Computed values

Formula & Symmetry & Method & Result \\
\hline
trigonal Se & - & PET-MAD-S 1.6+D3(BJ) (machine-learned potential) & unit-cell volume (3 atoms) 82.77 Å³ \\
TeAsI & P2_1/m & PET-OMat-S+D3(BJ) (machine-learned potential) & unit-cell volume (Z = 2) 192.0 Å³; volume per atom 32.00 Å³ \\
CuSe & P63mc & LDA & unit-cell volume (Z = 2) 77.53 Å³ \\
C14 Laves phase NbFe2 & - & r2SCAN0 & unit-cell volume 174.1 Å³; number of formula units Z 4 \\
SrGeN2 & P2_1/c & r2SCAN & unit-cell volume (Z = 4) 243.2 Å³ \\
intermetallic Ag2CuSn & P-6m2 & PBEsol & unit-cell volume 139.9 Å³; number of atoms in the cell 8; volume per atom 17.49 Å³ \\
marcasite-type MnSb2 & Pnnm & PBEsol & unit-cell volume (Z = 2) 124.3 Å³ \\
intermetallic Mg3Ru2In2 & R-3m & MACE-MPA-0 (machine-learned potential) & unit-cell volume (hexagonal axes) 386.7 Å³; number of atoms in the cell 21 \\